hcp elemental silver | PET-OMat-S (machine-learned potential) | unit cell volume: 35.70 Å³ | number of atoms in the cell: 2 | volume per atom: 17.85 Å³
Ti2IrPdCu2In2 [P-4m2] | r²SCAN | unit cell volume (Z = 1): 124.9 Å³
In3Al2N5 [I-4m2] | HSE | unit cell volume: 264.6 Å³ | number of formula units Z: 2
L12 ZrPt3 | MS-B86bl | unit cell volume: 64.09 Å³ | number of formula units Z: 1 | volume per atom: 16.02 Å³
ordered Al0.5Ga0.5N [P3m1] | PET-MAD-S 1.6 (machine-learned potential) | unit cell volume (4 atoms): 43.61 Å³
Hf6NiGe2 [P-62m] | PET-OMAD-S (machine-learned potential) | unit cell volume: 167.1 Å³ | number of atoms in the cell: 9 | volume per atom: 18.57 Å³
ScBN2 [P-6m2] | r2SCAN+rVV10 | unit cell volume (Z = 3): 122.0 Å³
CsTlMgSnO4 [R3c] | r²SCAN | unit cell volume (hexagonal axes, 48 atoms): 910.6 Å³
WCo [R-3m] | EAM (force field) | unit cell volume (hexagonal axes, Z = 3): 86.40 Å³ | volume per atom: 14.40 Å³
CaTaN2 [R-3m] | r2SCAN+rVV10 | unit cell volume (hexagonal axes): 143.0 Å³ | number of formula units Z: 3
NbWB [Cmcm] | GGA-PBEsol | unit cell volume (Z = 4): 152.5 Å³
matlockite-type SrFCl [P4/nmm] | PW91 | unit cell volume: 121.4 Å³ | number of atoms in the cell: 6 | volume per atom: 20.23 Å³